First-principles data

[r²SCAN+rVV10] Sr3Pt3Bi4 [#220]: stiffness matrix element C11 = 87.7 GPa, stiffness matrix element C12 = 50.3 GPa, stiffness matrix element C44 = 13.9 GPa
[r²SCAN] Ir3S8 [#148]: wavenumber shift per unit pressure of the highest-lying mode = 3.3 cm-1/GPa, −∂ln ν/∂ln V for the topmost phonon mode = 0.94, min. Grüneisen γ (modes ≥ 50 cm-1) = -0.5, incompressibility = 124 GPa
[r²SCAN+rVV10] BeCdSn2As4 [#82], evaluated at temperature T = 300 K: κL along a = 13 W m-1 K-1, lattice thermal conductivity along [010] = 13 W m-1 K-1, lattice part of the thermal conductivity along c = 11 W m-1 K-1
[r²SCAN] TiTaPd2 [#123]: density of states at the Fermi level with spin-orbit coupling = 0.75 per eV per atom